r²SCAN gives barium samarium cobalt oxide (BaSmCo2O6) in P4/mmm, no. 123 a unit cell volume of 112.6 Å³ and a number of formula units Z of 1.
rVV10 gives InAlGa2TeSe3 in Cm a unit cell volume of 457.7 Å³ and a number of atoms in the cell of 16.
GGA-PBEsol gives wurtzite CdSe in P6_3mc, no. 186 a unit cell volume of 112.5 Å³ and a number of formula units Z of 2.
BEEF-vdW gives the Zr-Zn-Cd-Pb compound Zr10ZnCdPb6 in P-31m, no. 162 a unit cell volume of 412.4 Å³ and a number of atoms in the cell of 18.